Computed values

We ran r2SCAN meta-GGA on CdHPO3 [R-3] (at 600 K) and found that its κL along a in a single 100 nm grain is 1.1 W/(m K), its intragrain lattice thermal conductivity along b for a grain size of 100 nm is 1.1 W/(m K) and its κL ∥ c (within one 100 nm grain) is 1.2 W/(m K).

We ran r2SCAN meta-GGA on Ac2Te3S2 [Cmcm] and found that its cell volume per atom is 30.6 Å³ per atom.